Computed values

formula  space group  method  result
IrZrYO6  P21/c, No. 14  r2SCAN  unit cell volume (36 atoms) 443.5 Å³
In2Hg3Te2O12  Pn-3, No. 201  r2SCAN+rVV10  unit-cell volume (38 atoms) 494.8 Å³; volume per atom 13.02 Å³
SnPbS2  Fd-3m, No. 227  MACE-MPA-0 (machine-learned potential)  unit cell volume 1676 Å³; number of atoms in the cell 64
MnCu3Ac4O12  Im-3m, No. 229  r2SCAN+U  unit cell volume (40 atoms) 483.2 Å³
TiVC2  R-3m  LAK  unit cell volume (hexagonal axes) 116.3 Å³; number of atoms in the cell 12
PtCoBaO4  P21/m, No. 11  r2SCAN+U  unit cell volume 203.6 Å³; number of formula units Z 2
KCs3Se2  P-4m2, No. 115  vdW-DF  volume of the unit cell (6 atoms) 286.6 Å³; volume per atom 47.77 Å³
FeCo3Pt3  Cm  EAM (force field)  conventional cell volume (14 atoms) 175.6 Å³
MgMoB4  Pbam  r2SCAN  conventional cell volume 233.3 Å³; number of atoms in the cell 24
Nb2Hf2Ge3  R-3m, No. 166  MACE-MPA-0 (machine-learned potential)  cell volume (hexagonal axes) 408.9 Å³; number of atoms in the cell 21
AcBr3  P63/m, No. 176  r2SCAN+rVV10  volume of the conventional unit cell (Z = 2) 266.2 Å³; volume per atom 33.28 Å³
ZrY4N5  I4/m, No. 87  r2SCAN+rVV10  unit cell volume 278.0 Å³; number of atoms in the cell 20; volume per atom 13.90 Å³
cinnabar-type HgSe  P3221  rev-vdW-DF2  unit cell volume 158.8 Å³; number of formula units Z 3
ilmenite-type TiZnO3  -  rigid-ion Morse (force field)  unit cell volume (hexagonal axes) 310.7 Å³; number of atoms in the cell 30
VW2S4  C2/m  r2SCAN  unit-cell volume 231.9 Å³; number of formula units Z 2
CuAuNb2Si4  P-4m2, No. 115  PET-MAD-S 1.6 (machine-learned potential)  unit cell volume (8 atoms) 118.7 Å³; volume per atom 14.84 Å³
MnScCa2O5  Ima2, No. 46  PBE+U  unit cell volume 491.4 Å³; number of atoms in the cell 36; volume per atom 13.65 Å³
Pd2AuGaSn  P3m1  PBEsol  cell volume (5 atoms) 90.27 Å³; volume per atom 18.05 Å³
MgBa5  P-62m, No. 189  r2SCAN  cell volume 328.6 Å³; number of atoms in the cell 6
GaAlInScO6  R3, No. 146  PBEsol  unit cell volume (hexagonal axes) 317.7 Å³; number of formula units Z 3
Hg2Zn2Cd2S3Se3  Cm, No. 8  PET-MAD-S 1.6 (machine-learned potential)  volume of the conventional unit cell 604.7 Å³; number of atoms in the cell 24
SnIrNb6  Pm-3, No. 200  optB88-vdW  unit cell volume (Z = 1) 144.1 Å³; volume per atom 18.02 Å³
Sn2GeSi9  P3m1, No. 156  GFN1-xTB (tight binding)  unit cell volume 282.2 Å³; number of formula units Z 1
Cu2GeSe3  P31m, No. 157  LDA  unit cell volume 251.6 Å³; number of formula units Z 2